## HoTm (space group P-6m2)
DFT (r2SCAN) results
cell volume (2 atoms): 62.42 Å³

## Zr3NbPd4Ga4 (space group Cm)
DFT (r2SCAN) results
cell volume: 399.1 Å³
number of atoms in the cell: 24
volume per atom: 16.63 Å³

## NiAg6 (space group R-3m)
DFT (PBEsol) results
volume of the unit cell (hexagonal axes): 332.1 Å³
number of atoms in the cell: 21

## Rh2CuZn (space group Cm)
DFT (r2SCAN) results
unit cell volume: 105.3 Å³
number of formula units Z: 2

## Si3N (space group Cmmm)
optPBE-vdW results
volume of the unit cell (Z = 4): 531.5 Å³

## YZr3 (space group P63/mmc)
DFT (r2SCAN) results
volume of the conventional unit cell: 203.0 Å³
number of formula units Z: 2

## MnFePt (space group Fmm2)
PET-OMat-S (machine-learned potential) results
volume of the conventional unit cell: 169.9 Å³
number of formula units Z: 4

## MgZnS2 (space group I-42d)
DFT (r2SCAN) results
volume of the unit cell (16 atoms): 337.6 Å³

## VMoAlGe3 (space group Cm)
DFT (PBEsol) results
volume of the conventional unit cell: 350.5 Å³
number of formula units Z: 4

## LaPdAs (space group F-43m)
SCAN+rVV10 results
unit cell volume (Z = 4): 283.4 Å³
volume per atom: 23.62 Å³

## GaAlAsN (space group P3m1)
DFT (PBEsol) results
unit cell volume: 130.5 Å³
number of formula units Z: 2

## Sr2RuPt3Si4 (space group P-4m2)
DFT (r2SCAN) results
volume of the unit cell: 180.5 Å³
number of atoms in the cell: 10

## B2 MgAg
MS2 results
cell volume V: 35.67 Å³
number of formula units Z: 1

## LiLaZnAs2 (space group P3m1)
DFT (r2SCAN) results
cell volume: 110.9 Å³
number of formula units Z: 1

## YNi4Sn (space group Cmmm)
hybrid DFT (HSE06) results
cell volume (12 atoms): 180.4 Å³

## Sc8Fe3RuPd4 (space group I4/mmm)
DFT (PBEsol) results
cell volume (Z = 2): 512.8 Å³
volume per atom: 16.03 Å³

## Ti2NbCN2 (space group I4mm)
DFT (PBEsol) results
conventional cell volume (12 atoms): 119.2 Å³

## TaCoIr (space group P63/mmc)
HISS results
unit cell volume: 80.76 Å³
number of formula units Z: 2
volume per atom: 13.46 Å³

## CaPtSiGe2 (space group I4mm)
SCAN results
volume of the conventional unit cell: 186.7 Å³
number of formula units Z: 2

## HT-TiPtGe
DFT (PBEsol) results
unit cell volume: 183.8 Å³
number of atoms in the cell: 12

## Ni5RuPt4 (space group Cmmm)
DFT (r2SCAN) results
volume of the conventional unit cell (20 atoms): 261.0 Å³
volume per atom: 13.05 Å³

## La4RuAg2 (space group C2/m)
DFT (r2SCAN) results
cell volume (Z = 2): 419.0 Å³

## Mg2SnSiAs4 (space group I-4)
r²SCAN+rVV10 results
cell volume V: 403.0 Å³
number of atoms in the cell: 16

## TlSiS3 (space group P-31m)
r²SCAN+D3(BJ) results
unit-cell volume: 226.6 Å³
number of formula units Z: 2
volume per atom: 22.66 Å³

## Pb2HgO2I2 (space group C2/m)
r²SCAN+rVV10 results
volume of the unit cell (Z = 2): 358.5 Å³

## CaV2O5 (space group Pmmn)
r²SCAN+U results
unit cell volume: 200.0 Å³
number of atoms in the cell: 16

## Sr2FeAlO5 (space group Cmc21)
r²SCAN+U results
unit cell volume: 466.6 Å³
number of formula units Z: 4

## LaNi (space group Cmcm)
BLYP results
conventional cell volume (Z = 4): 195.9 Å³

## Ti2TaSb (space group P4/mmm)
SevenNet-0 (machine-learned potential) results
cell volume: 74.05 Å³
number of atoms in the cell: 4

## CrFe4Cu (space group F-43m)
HSEsol results
volume of the conventional unit cell: 323.8 Å³
number of formula units Z: 4
volume per atom: 13.49 Å³

## NiY2GeO6 (space group R-3)
MS1 results
conventional cell volume (hexagonal axes): 330.6 Å³
number of atoms in the cell: 30

## SrBe3O4 (space group P-62c)
DFT (r2SCAN) results
cell volume: 162.6 Å³
number of formula units Z: 2